First-principles data

At the r²SCAN level, CaY3Ir (P21/m) shows a net spin magnetisation including spin-orbit coupling of 0.47 μB per formula unit.
According to r2SCAN+rVV10, Ba6BiP3 (P21/m) has a net magnetic moment μ of 0.00 μ_B/atom.
At the r2SCAN+rVV10 with HSE06 band edges level, the In(101)/single-layer BiOBr junction (remark: this method failed a lab check: a barrier's change between two contacts, against spectra) shows a hole Schottky barrier of 3.513 eV.
At the r2SCAN+rVV10 with HSE06 band edges level, a Mo3Ga(110)/Te(10-10) Schottky contact (remark: this method failed a lab check: a barrier's change between two metals on one substrate) shows an electron Schottky barrier of 0.46 eV and a hole Schottky barrier of -0.05 eV.
At the HSE06+D3 level, AsO6Sb3 (P-1) shows an atomic volume of 15.8 Å³/atom.
According to r²SCAN, BaIn2Rh (Cmcm) has a 5p-projected electron count per Ba site in the occupied bands of 5.9, an occupied Ba 5p band center relative to the Fermi level of -13.67 eV, a 4d-projected electron count per Rh site in the occupied bands of 8.6, an occupied Rh 4d band center relative to the Fermi level of -1.91 eV, a 5s-projected electron count per In site in the occupied bands of 1.3 and an occupied In 5s band center relative to the Fermi level of -5.59 eV.
According to HSE06, CsP5 (Pmc21) has a computed VBM–CBM gap of 2.12 eV.
According to r2SCAN with HSE06 band edges, a Hf interstitial (Hf_i) in Hf2N2O (P1) (in the growth environment that most promotes this defect) (remark: further charges may be stable) has an energy of defect formation with the Fermi level at the gap centre of 4.24 eV.